DFT results

hexagonal SrIn2P2 (P63/mmc, hexagonal) / DD-RSH-CAM with spin-orbit coupling / calculated bandgap difference (lowest direct − fundamental, DD-RSH-CAM): 0.00 eV
tetragonal lithium metaborate / DD-RSH-CAM / calculated bandgap difference (lowest direct − fundamental, DD-RSH-CAM): 0.03 eV
monoclinic BaZnB2O5 (C2, monoclinic) / DD-RSH-CAM with spin-orbit coupling / calculated bandgap difference (lowest direct − fundamental, DD-RSH-CAM): 0.45 eV